Computed values

Compound; Symmetry; Case; Functional; Remark; Result
CoPt₇; Fm3̄m, no. 225; -; r2SCAN; -; "one-dimensional r.m.s. amplitude of vibration of cobalt atoms at 0 K 0.044 Å; one-dimensional r.m.s. amplitude of vibration of platinum atoms at 0 K 0.029 Å"
BaAsSe3; P21/c; Br on Se's site, site 4e at 0.13 0.19 0.95; HSE06; further charges may be stable; "ε(+1/-1) − Ev 1.24 eV; Ec − ε(+1/-1) 1.17 eV"